First-principles data

RhGa/aluminum nitride (000-1) interface / r2SCAN / γ_int 2.26 J m-2
BaCr2P2 (I4/mmm) / r2SCAN / ρλ along the worst axis 76.3 ×10⁻¹⁶ Ω m²
MnNiPtZn (I-4m2) / r2SCAN / G-modulus 69.7 GPa / Young's modulus of elasticity 184 GPa / Poisson ratio 0.32 / crystallographic density Dx 11.8 g cm⁻³ / bulk modulus B 172 GPa / Ranganathan–Ostoja-Starzewski anisotropy index 1.1
InTe (P-6m2) / r2SCAN (remark: signs depend on the cell's orientation) / nonlinear optical coefficient d22 -65.0 pm/V
MgIn15Sn4 (P4/mmm) / r2SCAN / hyperbolic bandwidth 0.00 eV / mean interband ε″ (800–2500 nm) 76
BaNdMn2O5 (P4/mmm) / r2SCAN / μ_net without 4f moments 0.00 μB per formula unit
Li5Ni2CoMn2O10 (P1) / r²SCAN+U / crystallographic density Dx 4.71 g cm⁻³ / energy relative to competing phases 18 meV per atom
LaNiSi (P21/c) / r2SCAN / ρλ along the worst axis 27.7 ×10⁻¹⁶ Ω m²
glassy GeAsSe (atomic ratio Ge:As:Se = 31:19:50) / r²SCAN+rVV10 (remark: a learned potential made the glass) / mass density ρm 4.53 g cm⁻³
glassy Si–Zr–B–O (23.3 at.% Si, 8.1 at.% Zr, 2.4 at.% B and 66.3 at.% O) / r²SCAN+rVV10 (remark: a learned potential made the glass; the cells have voids) / mass density ρm 2.80 g cm⁻³
AuNiPdSn (F-43m) / r2SCAN / DOS at EF 0.44 per eV per atom
Cl7Rb3Th (Cm) / r²SCAN+rVV10 / volume per atom 33.9 A^3/atom
FeTa6W5 (Immm) / r2SCAN / N(EF) including spin-orbit coupling 0.50 per eV per atom / cohesive energy Ec including the spin-orbit interaction 7.37 eV atom⁻¹
O4TaTi (I41md), at a temperature of 600 K / r²SCAN+U / force from third-order IFCs as % of that from second-order IFCs at classical thermal displacements 21 / four-phonon share of heat-carrying phonon scattering in per cent 13 / percentage of κ_lat carried by phonon coherences 16
BiSe3Y (P21/m), at a temperature of 300 K / r²SCAN+rVV10 / frequency below which phonons contribute 50% of κL 24 cm^-1 / frequency below which phonons contribute 90% of κL 100 cm^-1
Al3As2Sb (P31m) / PBEsol / compression modulus 65 GPa
CaPtAl6 (P4/mmm), (102) surface / r2SCAN / surface energy γ 1.11 J m-2
At2HfO7 (Cmcm) / r2SCAN / electron density-of-states effective mass 2.4 mₑ / CB effective density of states at 300 K 9.3e+19 per cm³ / splitting between the lowest and second-lowest conduction bands 0.24 eV / valence-band hole effective mass 0.85 mₑ / mdh* 2.1 mₑ / Nv at 300 K 7.9e+19 per cm³
AsGaO3 (R3m) / r2SCAN / E_form -1.59 eV atom⁻¹
Pu2Cl2F3 (C2/m) / r2SCAN / separation of the two highest valence bands in the VBM spin channel 0.00 eV
Ag4Al2MgSr (R-3m) / r2SCAN / E_form -0.17 eV atom⁻¹
NaLa2TaO6 (P21/c), +1% uniaxial strain along [100] / PBEsol / lowest zone-center optical phonon frequency (negative if imaginary) 56.93 cm^-1 / ε∞ (isotropic average) 4.563 / n∞ (orientational average) 2.136
Fe2Mn4Sb3 (P-4m2) / r2SCAN / DOS at EF 0.27 per eV per atom
Mg2N2Ta (P63/mmc) / r²SCAN+rVV10 / magnetic moment 0.00 μ_B/atom